Computed values

Formula & Symmetry & System & Theory & Remark & Result \\
\hline
Y6SeO12 & R-3 & F substituting for O (F_{O}), Wyckoff position 18f (0.03, 0.23, 0.4), chemical potentials set by the host's decomposition products & r2SCAN with HSE06 band edges & further charges may be stable & defect formation energy ΔHD,q (q = +1, EF = EV) -1.43 eV \\
RhGeTe & Pbca & Br substituting for Te (Br_{Te}), Δμ at the growth limit of lowest defect ΔHf & r2SCAN with HSE06 band edges & further charges may be stable & defect formation energy ΔHD,q (q = +1, EF = EV) 0.56 eV; defect formation energy ΔHD,q (q = 0, EF = EV) 1.21 eV \\